PET-MAD-S 1.6 (machine-learned potential) gives ordered SrSe0.8Te0.2 (I4/m) a unit cell volume (20 atoms) of 642.2 Å³.
PET-OMat-S (machine-learned potential) predicts that Sc2TiPtN (P4/mmm) has a unit cell volume (Z = 1) of 78.28 Å³ and a volume per atom of 15.66 Å³.
DFT-r2SCAN gives Hg3BeS4 (I-42m) a unit cell volume of 358.4 Å³ and a number of formula units Z of 2.
PET-OMAD-S (machine-learned potential) gives CuGaSeTe (P4/mmm) a volume of the conventional unit cell of 79.69 Å³ and a number of formula units Z of 1.